Calculated properties

Within DFT (r2SCAN), Nb2Ni3Se8 in Pbam is found to have a volume of the conventional unit cell (26 atoms) of 561.1 Å³.
Within DFT (r2SCAN), orthorhombic Al2 As3 B5 N4 in Imm2, orthorhombic is found to have a volume of the conventional unit cell (Z = 2) of 340.3 Å³.
orthorhombic O4 Ti1 V1 in C2221, orthorhombic was studied in r2SCAN+U, where its volume of the conventional unit cell equals 269.8 Å³ and its number of formula units Z equals 4.
Within PET-OMAD-S (machine-learned potential), orthorhombic Cu1 In1 O1 Te1 in Pmm2, orthorhombic is found to have a volume of the conventional unit cell (4 atoms) of 81.22 Å³.
monoclinic As1 Fe2 O5 in C2/c, monoclinic was studied in r2SCAN+U, where its volume of the conventional unit cell equals 385.3 Å³, its number of atoms in the cell equals 32 and its volume per atom equals 12.04 Å³.
Within hybrid DFT (HSE06), monoclinic Ba2 Ge1 Sn1 in C2, monoclinic is found to have a volume of the conventional unit cell of 292.3 Å³ and a number of atoms in the cell of 8.
Within r2SCAN+U, Ni4MnO5 in I4/m is found to have a volume of the conventional unit cell of 189.8 Å³ and a number of formula units Z of 2.
Within DFT (PBEsol), orthorhombic Au2 S4 Si1 Zn1 in Pmn21, orthorhombic is found to have a volume of the conventional unit cell of 321.2 Å³ and a number of atoms in the cell of 16.